DFT results

HSE06 hybrid DFT gives Sr2Ti3O8 [Cmmm, #65] a theoretical minimum direct band gap of 3.43 eV, a theoretical band gap with SOC of 3.04 eV, a crystal density of 4.94 g/cm³ and an energy relative to competing phases of 49 meV per atom.